* UN2 (Pnma): r2SCAN meta-GGA volume of the conventional unit cell (Z = 4) 141.1 Å³
* NbW2MoSi8 (Cmmm): DFT (PBEsol) volume of the unit cell (Z = 2) 326.4 Å³, volume per atom 13.60 Å³
* Cu4In3Sn3 (P3m1): r2SCAN meta-GGA cell volume V 201.4 Å³, number of formula units Z 1, volume per atom 20.14 Å³
* TiRuIrIn (F-43m): PET-OMAD-S (machine-learned potential) cell volume V 243.7 Å³, number of atoms in the cell 16
* PbAuCl2F (Cmme): HSE06 hybrid DFT volume of the conventional unit cell (20 atoms) 518.4 Å³, volume per atom 25.92 Å³
* YNi2Si2 (I4/mmm): PET-OMAD-S (machine-learned potential) unit cell volume (Z = 2) 145.7 Å³, volume per atom 14.57 Å³
* TlLuBeS3 (Cmcm): r2SCAN meta-GGA volume of the conventional unit cell 551.3 Å³, number of atoms in the cell 24
* sphalerite ZnSe: DFT-LDA cell volume (Z = 4) 171.5 Å³, volume per atom 21.43 Å³